Simulation summary

We ran r²SCAN on Tl4TeO5 (P-1) and found that its theoretical smallest direct band-gap energy Eg,dir is 1.57 eV and its theoretical Eg^SOC is 1.47 eV.